Computed values

We ran DFT (r2SCAN) on AgCa5Ga2 (I4/mcm) and found that its ε2^inter(0.5 eV) is 81, its ε2^inter(0.75 eV) is 41, its ε2^inter(1 eV) is 26, its ε2^inter(1.25 eV) is 20, its ε2^inter(1.5 eV) is 25 and its ε2^inter(2 eV) is 13. We ran r2SCAN+D4 on monoclinic gallia and found that its theoretical energy gap is 3.1 eV. Experimentally, it has a band gap of 4.9 eV (monoclinic). We ran PBEsol+DMFT at 600 K with a fixed double counting, paramagnetic on Mn5Hg (C2/m) (double counting: fixed, bands: pbesol, kelvin: 600) and found that its DMFT bandgap Eg in the PM phase is 0.0 eV, its largest long-lived local moment along one axis in paramagnetic DMFT is 3.58 μB and its largest equal-time local moment along one axis in DMFT is 3.73 μB. When CsO4RbSb2 (C2) is calculated with DFT (r2SCAN), the me*[010] is 0.82 m0, the conduction-band effective mass at 6° from the c axis is 1.1 m0 and the effective mass of electrons at an angle of 6° to the normal of the (100) plane is 2.3 m0. When AgBi2RhO6 (R3) is calculated with HSE06 with spin–orbit coupling, the ratio of electrical conductivity to relaxation time at 600 K without doping is 0.0044 ×10¹⁸ per Ω m s and the ratio of electrical conductivity to relaxation time at 900 K without doping is 0.12 ×10¹⁸ per Ω m s. When Mo2Se2Te4W (P3m1) is calculated with r2SCAN+rVV10 shifted to the HSE06 gap, the theoretical E_onset − Eg is 0.88 eV, the optical absorption edge at 10 μm⁻¹ (direct transitions only) is 1.66 eV, the absorption coefficient at 589 nm from direct transitions is 30 per μm and the theoretical maximum power conversion efficiency of a 0.5 μm thick solar cell from direct absorption is 7.1 %. We ran DFT (r2SCAN) on Pt3Y4Zn (Pmm2) and found that its PDOS(EF) of yttrium 4d orbitals per eV per atom of Y is 0.74, its PDOS(EF) of platinum 5d orbitals per eV per atom of Pt is 0.10 and its PDOS(EF) of zinc 3d orbitals per eV per atom of Zn is 0.008. When CdMg4Pd3 (R-3m) is calculated with DFT (LDA), the N(E) within ~0.2 eV of EF is 0.358 states/eV per atom. When wurtzite boron monophosphide is calculated with DFT (r2SCAN), the maximum directional lattice thermal conductivity at 300 K from the Boltzmann transport equation with r2SCAN is 427.02 W/m·K and the lattice thermal conductivity enhancement on isotopic purification at 300 K (r2SCAN) is 8.6 %. When SbP3O9 (Cc) is calculated with hybrid DFT (HSE06), the high-frequency dielectric constant ε∞ is 2.65, the index of refraction (n) is 1.63, the birefringence is 0.059, the reflectance in the transparent region below the gap is 0.057 and the electronic part of the polarisability (αel) is 16.4 Å³ per formula unit. When BC2CsF8 (P21/m) is calculated with DFT (r2SCAN), the mean Bader atomic volume of cesium is 36.0 Å3, the mean Bader atomic volume of boron is 1.6 Å3, the mean Bader atomic volume of carbon is 5.2 Å3 and the mean Bader atomic volume of fluorine is 15.8 Å3. We ran DFT (r2SCAN) on a-Fe66B18Zr16 (remark: a learned potential made the glass) and found that its harmonic cV at 500 K is 0.443 kJ/(kg K) and its harmonic cV at 600 K is 0.450 kJ/(kg K). When tribarium dinitride (R-3c) is calculated with r2SCAN+rVV10, the mean atomic volume is 26 Å³/atom. When HfTi3N4 (Pm-3m) is calculated with PBEsol with spin–orbit coupling, the ρ(300 K) is 18 μΩ cm. We ran DFT (r2SCAN) on Ni substituting for Si (10-fold site) in RuIr3Si2 (Pmc21) (12.5% Ni) and found that its N(E) within ~0.4 eV of EF is 0.615 states/eV per atom. We ran r2SCAN shifted to the HSE06 gap on RbLiBaF4 (Cmcm) and found that its optical absorption edge at 1 μm⁻¹ (direct transitions only) is 9.00 eV, its theoretical E_onset − Eg is 0.17 eV, its optical absorption edge at 10 μm⁻¹ (direct transitions only) is 9.70 eV, its absorption coefficient at 589 nm from direct transitions is 0.00 per μm and its theoretical maximum power conversion efficiency of a 0.5 μm thick solar cell from direct absorption is 0.0 %. When F6MgO2V2 (P1) is calculated with r2SCAN+U (remark: without LO-TO splitting), the top zone-centre optical mode is 933 cm^-1. When Ca3Ge4Ru4 (I-43m) is calculated with Meep, on r2SCAN, the polarization extinction ratio (PER) of the wire grid at 365 nm is 24.6 dB and the WGP transmittance at 365 nm is 65 %. We ran DFT (r2SCAN) on YNiPt (Imma) and found that its theoretical energy gap is 0.0 eV. When C14H18CdO12S2 (P-1) is calculated with r2SCAN with spin–orbit coupling, the spin splitting of the valence band is 0.00 meV, the valence-band spin-splitting constant is 0.00 eV Å, the spin-orbit-induced spin splitting in the conduction band is 0.00 meV and the CB spin-splitting coefficient α is 0.00 eV Å. We ran HISS on Zr2Fe2Al (C2/m) and found that its mean atomic volume is 16 Å³/atom. When In2MgO6Sn (R3) is calculated with hybrid DFT (HSE06), the theoretical minimum vertical gap between the valence and conduction bands is 3.51 eV, the theoretical Eg (with SOC) is 3.45 eV and the theoretical lowest direct energy gap with spin–orbit effects is 3.51 eV. We ran r2SCAN+rVV10 on AuClCs3H (P21/m) and found that its E_hull is 67 meV atom⁻¹, its E_coh is 2.55 eV atom⁻¹, its calculated density is 4.43 g/cm3 and its heat of formation with spin-orbit effects included is -0.899 eV atom⁻¹. We ran DFT (PBEsol) on FeHf2Mg (P4/mmm) (remark: without LO-TO splitting) and found that its top zone-centre optical mode is 216 cm^-1.